[HSE06] ScRhPt2 (space group P4/mmm): lowest Γ-point phonon frequency excluding acoustic modes (imaginary reported as negative) = 121.0 cm-1
[SevenNet-0+D3(BJ) (machine-learned potential)] β-GaS (space group P6_3/mmc), +1% uniaxial strain along [11-20]: lowest Γ-point phonon frequency excluding acoustic modes (imaginary reported as negative) = 25.98 cm-1
[PET-OMAD-S+D3(BJ) (machine-learned potential)] Sb4Se3 (space group R-3m): lowest Γ-point phonon frequency excluding acoustic modes (imaginary reported as negative) = 40.42 cm-1
[r²SCAN] Nb3Zn (space group Pm-3m): lowest Γ-point phonon frequency excluding acoustic modes (imaginary reported as negative) = 181.7 cm-1
[r²SCAN] ordered Mg0.25Hg0.25Zn0.25Cd0.25Te (space group Cm), -3% biaxial strain in the (010) plane, other dimensions held: lowest Γ-point phonon frequency excluding acoustic modes (imaginary reported as negative) = 18.60 cm-1
[PET-OMat-S (machine-learned potential)] Ru2Co3Ni (space group Pm): lowest Γ-point phonon frequency excluding acoustic modes (imaginary reported as negative) = 101.1 cm-1
[r²SCAN] Mg3BN3 (space group P4/mmm), +3% biaxial strain in the (001) plane: lowest Γ-point phonon frequency excluding acoustic modes (imaginary reported as negative) = 153.0 cm-1
[PBEsol] Sr2AlNbO6 (space group Fm-3m), +1.6% uniaxial strain along [110], other dimensions held: lowest Γ-point phonon frequency excluding acoustic modes (imaginary reported as negative) = -54.04 cm-1, one-third of the trace of the high-frequency dielectric tensor = 4.640, n_avg (long-wavelength limit, mean over directions) = 2.154
[MACE-MPA-0 (machine-learned potential)] Mg3Cd3Se5Te (space group P3m1), -1.6% uniaxial strain along [0001]: lowest Γ-point phonon frequency excluding acoustic modes (imaginary reported as negative) = 23.54 cm-1
[PBEsol] InGa2Zn (space group Pmmm): lowest Γ-point phonon frequency excluding acoustic modes (imaginary reported as negative) = 21.65 cm-1
[Stillinger-Weber (force field)] CdHg2Zn2Te5 (space group Imm2): lowest Γ-point phonon frequency excluding acoustic modes (imaginary reported as negative) = 33.36 cm-1
[HSE06] MnFe2Al3 (space group P4/mmm), at 12 GPa (remark: doubtful: the run may have ended in a false, metastable or unconverged electronic or spin state): lowest Γ-point phonon frequency excluding acoustic modes (imaginary reported as negative) = -157.0 cm-1
[r²SCAN] CsRhF6 (space group R-3): lowest Γ-point phonon frequency excluding acoustic modes (imaginary reported as negative) = -428.0 cm-1
[PBEsol] SrNiAgZn (space group R3m): lowest Γ-point phonon frequency excluding acoustic modes (imaginary reported as negative) = 76.68 cm-1
[PET-OMat-S+D3(BJ) (machine-learned potential)] Ba3InN3 (space group P63/m): lowest Γ-point phonon frequency excluding acoustic modes (imaginary reported as negative) = 65.93 cm-1, κ_l,avg (300 K) = 2.129 W/mK, 300 K lattice thermal conductivity (LTC) transverse to the c axis = 1.841 W/mK, κ_L along the c axis at 300 K = 2.704 W/mK, direction-averaged lattice contribution to the thermal conductivity at 300 K with every element isotopically pure = 2.132 W/mK
[MACE-MPA-0 (machine-learned potential)] ZrIn2 (space group Fddd): lowest Γ-point phonon frequency excluding acoustic modes (imaginary reported as negative) = 45.27 cm-1
[vdW-DF] Se (space group C2/m): lowest Γ-point phonon frequency excluding acoustic modes (imaginary reported as negative) = -40.77 cm-1
[PBEsol] α-SnS (space group Pnma), +3% biaxial strain in the (001) plane: lowest Γ-point phonon frequency excluding acoustic modes (imaginary reported as negative) = 30.84 cm-1
[PET-OMat-S (machine-learned potential)] HgCuBrI (space group P3m1): lowest Γ-point phonon frequency excluding acoustic modes (imaginary reported as negative) = 12.80 cm-1
[PBEsol] NaTlSe2 (space group P-6m2): lowest Γ-point phonon frequency excluding acoustic modes (imaginary reported as negative) = 61.71 cm-1
[CHGNet 0.3.0 (machine-learned potential)] Mo4W5 (space group P-3m1), +1.5% shear strain between [1-100] and [0001]: lowest Γ-point phonon frequency excluding acoustic modes (imaginary reported as negative) = 62.23 cm-1
[vdW-DF3-opt1] BeC2 (space group P4_2/mnm): lowest Γ-point phonon frequency excluding acoustic modes (imaginary reported as negative) = -417.9 cm-1
[LDA] NaBrCl2 (space group R-3m): lowest Γ-point phonon frequency excluding acoustic modes (imaginary reported as negative) = -40.78 cm-1, one-third of the trace of the high-frequency dielectric tensor = 4.014, n_avg (long-wavelength limit, mean over directions) = 2.003, refractive index difference n_e − n_o = 0.735
[HSE06] BeZn4S5 (space group I-4m2), +2.4% biaxial strain in the (001) plane, other dimensions held: lowest Γ-point phonon frequency excluding acoustic modes (imaginary reported as negative) = 72.66 cm-1